Simulation summary

rock-salt magnesium oxide was studied in r²SCAN+U, where its formation enthalpy equals -3.0 eV atom⁻¹. When MgO (Fm-3m) is measured, the formation enthalpy is -601.49 kJ/mol (periclase, 298 K, calorimetry). Within r²SCAN+rVV10, ZnIn<sub>2</sub>S<sub>4</sub> (ZIS) in Pc is found to have a formation enthalpy of -0.8 eV atom⁻¹.